Ba3Pd2Bi3 in Cmcm was studied in r2SCAN+rVV10, where its intensity reflection coefficient at 450 nm equals 41 %, its intensity reflection coefficient at 550 nm equals 36 %, its intensity reflection coefficient at 633 nm equals 35 % and its intensity reflection coefficient at 650 nm equals 37 %. Within r²SCAN, Ca1 P1 Ru2 Si1 in I4mm, #107 is found to have an intensity reflection coefficient at 450 nm of 40 %, an intensity reflection coefficient at 550 nm of 47 %, an intensity reflection coefficient at 633 nm of 45 % and an intensity reflection coefficient at 650 nm of 44 %. Within r²SCAN, Ge7 Ru3 in Im-3m, #229 is found to have an intensity reflection coefficient at 450 nm of 47 %, an intensity reflection coefficient at 550 nm of 37 %, an intensity reflection coefficient at 633 nm of 36 % and an intensity reflection coefficient at 650 nm of 36 %. C<sub>8</sub>H<sub>24</sub>Br<sub>3</sub>N<sub>4</sub>O<sub>4</sub>Pd in C2, #5 was studied in r2SCAN+rVV10, where its intensity reflection coefficient at 450 nm equals 9 %, its intensity reflection coefficient at 550 nm equals 7 %, its intensity reflection coefficient at 633 nm equals 15 % and its intensity reflection coefficient at 650 nm equals 19 %. Within r²SCAN, Y1 Zr7 in Fm-3m, #225 is found to have an intensity reflection coefficient at 450 nm of 53 %, an intensity reflection coefficient at 550 nm of 54 %, an intensity reflection coefficient at 633 nm of 58 % and an intensity reflection coefficient at 650 nm of 59 %. Within r²SCAN, Ga1 Ni1 Ru1 Sc1 in F-43m, #216 is found to have an intensity reflection coefficient at 450 nm of 45 %, an intensity reflection coefficient at 550 nm of 42 %, an intensity reflection coefficient at 633 nm of 48 % and an intensity reflection coefficient at 650 nm of 51 %. Within r²SCAN, Ti2VFe3 in P4/mmm is found to have an intensity reflection coefficient at 450 nm of 48 %, an intensity reflection coefficient at 550 nm of 48 %, an intensity reflection coefficient at 633 nm of 52 % and an intensity reflection coefficient at 650 nm of 53 %. Within r²SCAN, B2 Co3 Zr1 in R-3m, #166 is found to have an intensity reflection coefficient at 450 nm of 51 %, an intensity reflection coefficient at 550 nm of 56 %, an intensity reflection coefficient at 633 nm of 60 % and an intensity reflection coefficient at 650 nm of 60 %.